NbCoAu in I4mm; r²SCAN; energy above hull 62 meV/atom; cohesive energy 4.92 eV/atom; states at Fermi level 0.33 per eV per atom; unenhanced Sommerfeld coefficient 2.31 mJ/(mol K²); density 12.59 g/cm³; formation energy with spin-orbit coupling -0.089 eV/atom
CaInBi4 in Cmcm; r2SCAN+rVV10; energy above hull 122 meV/atom; cohesive energy 2.73 eV/atom; states at Fermi level 0.56 per eV per atom; unenhanced Sommerfeld coefficient 7.98 mJ/(mol K²); density 8.74 g/cm³; formation energy with spin-orbit coupling -0.230 eV/atom
Sn4SbAsTe2 in P2/m; r2SCAN+rVV10; energy above hull 45 meV/atom; cohesive energy 3.22 eV/atom; states at Fermi level 0.56 per eV per atom; unenhanced Sommerfeld coefficient 10.56 mJ/(mol K²); density 6.77 g/cm³; formation energy with spin-orbit coupling -0.119 eV/atom
TaMnRu2 in P4/mmm; r²SCAN; energy above hull 15 meV/atom; cohesive energy 6.32 eV/atom; states at Fermi level 0.43 per eV per atom; unenhanced Sommerfeld coefficient 4.08 mJ/(mol K²); density 12.26 g/cm³; formation energy with spin-orbit coupling -0.385 eV/atom
La3Co2Sn7 in Cmmm; r²SCAN; energy above hull 4 meV/atom; cohesive energy 4.22 eV/atom; states at Fermi level 0.60 per eV per atom; unenhanced Sommerfeld coefficient 17.0 mJ/(mol K²); density 7.64 g/cm³; formation energy with spin-orbit coupling -0.552 eV/atom
Mn2Pd4SnSb in R-3m; r²SCAN; energy above hull 29 meV/atom; cohesive energy 4.07 eV/atom; states at Fermi level 0.40 per eV per atom; unenhanced Sommerfeld coefficient 7.52 mJ/(mol K²); density 9.77 g/cm³; formation energy with spin-orbit coupling -0.478 eV/atom
Ti5RhPt4 in P4/mmm; r²SCAN; energy above hull 28 meV/atom; cohesive energy 6.10 eV/atom; states at Fermi level 0.67 per eV per atom; unenhanced Sommerfeld coefficient 15.8 mJ/(mol K²); density 12.22 g/cm³; formation energy with spin-orbit coupling -0.932 eV/atom
monoclinic ReO2 in P21/c; r²SCAN; energy above hull 86 meV/atom; cohesive energy 5.97 eV/atom; states at Fermi level 0.09 per eV per atom; unenhanced Sommerfeld coefficient 0.63 mJ/(mol K²); density 11.14 g/cm³; formation energy with spin-orbit coupling -1.539 eV/atom; vs expt.: density 11.4 g/cm³ (distorted rutile), formation enthalpy -432.6 kJ/mol, or -1.495 eV/atom (monoclinic, 298 K)
Ag2MgTeS4 in Imma; r²SCAN; energy above hull 76 meV/atom; cohesive energy 3.10 eV/atom; states at Fermi level 0.06 per eV per atom; unenhanced Sommerfeld coefficient 1.04 mJ/(mol K²); density 5.21 g/cm³; formation energy with spin-orbit coupling -0.404 eV/atom
CoGe13Si17P in Pm; r²SCAN; energy above hull 69 meV/atom; cohesive energy 4.29 eV/atom; states at Fermi level 0.04 per eV per atom; unenhanced Sommerfeld coefficient 3.2 mJ/(mol K²); density 3.79 g/cm³
Ba2SrRuO6 in I4/m; r²SCAN; energy above hull 2 meV/atom; cohesive energy 5.27 eV/atom; states at Fermi level 0.53 per eV per atom; unenhanced Sommerfeld coefficient 12.4 mJ/(mol K²); density 5.99 g/cm³
GdPd3As2 in C2/m; r²SCAN; energy above hull 0.0 meV/atom; cohesive energy 4.52 eV/atom; states at Fermi level 0.43 per eV per atom; unenhanced Sommerfeld coefficient 6.00 mJ/(mol K²); density 9.69 g/cm³
BaZnInGa2 in Imm2; r²SCAN; energy above hull 30 meV/atom; cohesive energy 2.76 eV/atom; states at Fermi level 0.38 per eV per atom; unenhanced Sommerfeld coefficient 4.50 mJ/(mol K²); density 6.37 g/cm³
AgBiAuSe3 in P21/m; r2SCAN+rVV10; energy above hull 85 meV/atom; cohesive energy 3.10 eV/atom; states at Fermi level 0.48 per eV per atom; unenhanced Sommerfeld coefficient 6.84 mJ/(mol K²); density 8.53 g/cm³; formation energy with spin-orbit coupling -0.128 eV/atom
LaMgAl3 in I-4m2; r²SCAN; energy above hull 24 meV/atom; cohesive energy 3.64 eV/atom; states at Fermi level 0.38 per eV per atom; unenhanced Sommerfeld coefficient 4.50 mJ/(mol K²); density 3.61 g/cm³
K3AgTe4 in Immm; r2SCAN+rVV10; energy above hull 96 meV/atom; cohesive energy 2.71 eV/atom; states at Fermi level 0.30 per eV per atom; unenhanced Sommerfeld coefficient 5.60 mJ/(mol K²); density 3.96 g/cm³; formation energy with spin-orbit coupling -0.718 eV/atom
NbV8Mo3 in P3m1; r²SCAN; energy above hull 87 meV/atom; cohesive energy 5.06 eV/atom; states at Fermi level 0.60 per eV per atom; unenhanced Sommerfeld coefficient 17.0 mJ/(mol K²); density 7.58 g/cm³
Cu2InTeS2 in Cc; r²SCAN; energy above hull 31 meV/atom; cohesive energy 3.49 eV/atom; states at Fermi level 0.50 per eV per atom; unenhanced Sommerfeld coefficient 7.14 mJ/(mol K²); density 5.36 g/cm³; formation energy with spin-orbit coupling -0.425 eV/atom
EuNiIO6 in P312; r²SCAN; energy above hull 0.0 meV/atom; cohesive energy 4.21 eV/atom; states at Fermi level 0.35 per eV per atom; unenhanced Sommerfeld coefficient 7.38 mJ/(mol K²); density 6.25 g/cm³; formation energy with spin-orbit coupling -1.412 eV/atom
La2CuGe3 in P-6m2; r²SCAN; energy above hull 72 meV/atom; cohesive energy 4.65 eV/atom; states at Fermi level 0.37 per eV per atom; unenhanced Sommerfeld coefficient 5.22 mJ/(mol K²); density 6.75 g/cm³
Y3Ge in P42/n; r²SCAN; energy above hull 46 meV/atom; cohesive energy 4.63 eV/atom; states at Fermi level 0.78 per eV per atom; unenhanced Sommerfeld coefficient 7.36 mJ/(mol K²); density 5.08 g/cm³
NbRh4Al5 in P4/mmm; r²SCAN; energy above hull 16 meV/atom; cohesive energy 5.62 eV/atom; states at Fermi level 0.28 per eV per atom; unenhanced Sommerfeld coefficient 6.6 mJ/(mol K²); density 7.64 g/cm³
La5Ru3Al2 in I213; r²SCAN; energy above hull 0.0 meV/atom; cohesive energy 5.05 eV/atom; states at Fermi level 0.64 per eV per atom; unenhanced Sommerfeld coefficient 15.2 mJ/(mol K²); density 7.09 g/cm³
AcRh2Sn in R-3m; r²SCAN; energy above hull 0.0 meV/atom; cohesive energy 5.15 eV/atom; states at Fermi level 0.46 per eV per atom; unenhanced Sommerfeld coefficient 4.36 mJ/(mol K²); density 9.98 g/cm³; formation energy with spin-orbit coupling -0.740 eV/atom